| compound | space group | case | method | remark | result |
|---|---|---|---|---|---|
| rhombohedral NaDySe2 | R-3m | Mg_Na defect | HSE06 | 4f levels left out | (1+/0) charge transition level above the VBM 2.58 eV; (1+/0) charge transition level below the CBM 0.04 eV |
| monoclinic Ag2HgGeSeS3 | Cm | V_Se defect | DD-RSH-CAM | further charges may be stable | (2+/0) charge transition level above the VBM 0.84 eV; (2+/0) charge transition level below the CBM 0.49 eV |
| Rh2O3(II)-type In2O3 | - | Mg_In defect | HSE06 | - | (1+/1-) charge transition level above the VBM 1.17 eV; (1+/1-) charge transition level below the CBM 1.30 eV |
| 4H-SiC | - | complex of vanadium at the Si position and Sc at the Si position | r²SCAN | - | (1+/0) charge transition level above the VBM -0.19 eV; (0/1-) charge transition level above the VBM 1.51 eV; (1-/2-) charge transition level above the VBM 2.47 eV |
| triclinic Ca4P6O19 | P-1 | C_O defect, 2i position, fractional coordinates 0.39, 0.73, 0.72 | DD-RSH-CAM | - | (1-/2-) charge transition level above the VBM 6.46 eV; (1-/2-) charge transition level below the CBM 3.67 eV |
| orthorhombic YScO3 | Ibca | Y_Sc defect, Wyckoff site 8c, atomic coordinates 0.46, 0, 0.25 | r2SCAN with HSE06 band edges | further charges may be stable | (0/1-) charge transition level above the VBM 5.18 eV; (0/1-) charge transition level below the CBM 0.44 eV |
| hexagonal SrCuAs | P6_3/mmc | V_Cu defect | HSE06 | - | (0/1-) charge transition level above the VBM 0.00 eV; (0/1-) charge transition level below the CBM 0.54 eV |
| orthorhombic Li6NBr3 | Ibca | Pm_Li defect, at (0.18, 0.14, 0.69), Wyckoff 16f | HSE06 | 4f levels left out | (2+/1+) charge transition level above the VBM 2.25 eV; (2+/1+) charge transition level below the CBM 1.23 eV; (1+/0) charge transition level above the VBM 3.02 eV; (1+/0) charge transition level below the CBM 0.47 eV; (0/1-) charge transition level above the VBM 3.40 eV; (0/1-) charge transition level below the CBM 0.09 eV |
| cubic Sc2O3 | Ia-3 | (V_Sc–Zr_Sc) defect complex | r²SCAN | at or just beyond a band edge in HSE06 | (2-/4-) charge transition level above the VBM 4.95 eV |
| monoclinic Sr5Ge2N6 | C2/c | O_N defect, at (0.06, 0.46, 0.37), Wyckoff 8f | HSE06 | - | (1+/0) charge transition level above the VBM 2.51 eV; (1+/0) charge transition level below the CBM 0.00 eV |
| monoclinic YSc5N6 | C2/m | Mg_Y defect | r2SCAN with HSE06 band edges | - | (0/1-) charge transition level above the VBM 0.00 eV; (0/1-) charge transition level below the CBM 0.95 eV |
| monoclinic TiSnO4 | Cm | V_Ti defect, Wyckoff position 2a (0, 0, 0) | HSE06 | - | (1+/1-) charge transition level above the VBM 1.21 eV; (1+/1-) charge transition level below the CBM 2.46 eV |